Computed values

- chalcopyrite SnCdAs$_{2}$, +2% uniaxial strain along [100]: r2SCAN meta-GGA atomic volume 28.6 Å3/atom
- CrCs$_{3}$Cl$_{7}$ (#14): r2SCAN+U+rVV10 atomic volume 30.6 Å3/atom